Formula & Symmetry & Method & Result \\
\hline
rhombohedral Na$_{3}$NpCl$_{6}$ & R-3 & r²SCAN+U & energy above hull (E$_{hull}$) 39 meV atom⁻¹; density 3.09 g/cm^3 \\
orthorhombic ordered SrRu$_{2}$SiAs$_{0.5}$P$_{0.5}$ & Amm2 & HSE06 hybrid DFT & mean atomic volume 18 A^3/atom \\